Computed values

r2SCAN+rVV10 with HSE06 band edges run on Mg3ZnSe4 (space group P-43m), Zn vacancy finished: zero phonon line (electron capture at charge -1) = 1.41 eV, relaxation energy (electron capture at charge -1) = 0.52 eV, mean phonon energy (electron capture at charge -1) = 30 meV, lower bound on the Huang Rhys factor (electron capture at charge -1) = 17.6, classical barrier to nonradiative capture (electron capture at charge -1) = 0.38 eV, emission peak if radiative (electron capture at charge -1) = 0.89 eV